Computed values

DFT (PBEsol) gives NaBa2O [Cmme] a volume of the unit cell of 677.4 Å³ and a number of formula units Z of 4.
PBE+D3(BJ) gives In6TeSSe4 [Cm] a cell volume of 629.0 Å³ and a number of atoms in the cell of 24.
DFT (PBEsol) gives SrLi2Al3 [P6/mmm] a unit cell volume (6 atoms) of 120.2 Å³.
DFT (r2SCAN) gives Ni3Pt4 [Immm] a cell volume V (14 atoms) of 188.9 Å³.
PET-OMAD-S (machine-learned potential) predicts that CdHgTe2 [P3m1] has a volume of the unit cell of 137.7 Å³ and a number of formula units Z of 1.
MACE-MPA-0 (machine-learned potential) gives h-MgO [P63/mmc] a unit cell volume of 44.95 Å³, a number of atoms in the cell of 4 and a volume per atom of 11.24 Å³.
hybrid DFT (HSE06) gives CdZnSeTe [P3m1] a conventional cell volume of 348.2 Å³ and a number of formula units Z of 3.
DFT-LDA gives ZrMoCN [R3m] a unit-cell volume (hexagonal axes) of 131.3 Å³, a number of formula units Z of 3 and a volume per atom of 10.94 Å³.
DFT (r2SCAN) predicts that Ta5V3N6 [C2/m] has a cell volume V (28 atoms) of 305.1 Å³.
PBE+D3(BJ) predicts that AlB7P8 [Pmm2] has a volume of the unit cell (Z = 1) of 256.0 Å³.
GFN1-xTB (tight binding) predicts that CSi11 [Pmm2] has a cell volume of 238.4 Å³ and a number of formula units Z of 1.
DFT (PBE) predicts that UMo8 [R-3] has a unit cell volume (hexagonal axes, Z = 3) of 435.8 Å³ and a volume per atom of 16.14 Å³.
DFT (PBEsol) gives Cs2PbSnBrCl5 [I4mm] a cell volume V (Z = 2) of 705.7 Å³ and a volume per atom of 35.29 Å³.
DFT (PBEsol) gives L12 TaIr3 [Pm-3m] a unit cell volume of 58.66 Å³ and a number of formula units Z of 1.
DFT (PBE) predicts that SrPt2Ge [Cmcm] has a volume of the conventional unit cell (16 atoms) of 344.0 Å³.
DFT (r2SCAN) predicts that SrLaAu4 [Cmmm] has a cell volume V (Z = 2) of 300.6 Å³ and a volume per atom of 25.05 Å³.
DFT (r2SCAN) predicts that ordered Zr0.5Ti0.5O2 [P2_1] has a unit cell volume of 124.5 Å³ and a number of atoms in the cell of 12.
DFT (PBEsol) gives VWC2 [Pmm2] a unit cell volume (Z = 1) of 38.83 Å³ and a volume per atom of 9.708 Å³.
DFT (r2SCAN) gives Ni2TlS2 [I4/mmm] a unit cell volume of 182.3 Å³ and a number of atoms in the cell of 10.
DFT (PBEsol) predicts that CoCu2Al2 [Imm2] has a unit cell volume of 123.0 Å³, a number of formula units Z of 2 and a volume per atom of 12.30 Å³.
MACE-MPA-0 (machine-learned potential) predicts that 2H-InAs has a cell volume of 118.9 Å³ and a number of atoms in the cell of 4.
optB86b-vdW predicts that CaTiNiAs2 [I-4m2] has a unit cell volume of 187.3 Å³, a number of formula units Z of 2 and a volume per atom of 18.73 Å³.
DFT (r2SCAN) gives Rb3GdO3 [Cmce] a conventional cell volume (56 atoms) of 1291 Å³.
Stillinger-Weber (force field) predicts that Cd2ZnS2Se [P3m1] has a volume of the conventional unit cell (Z = 1) of 144.0 Å³ and a volume per atom of 24.00 Å³.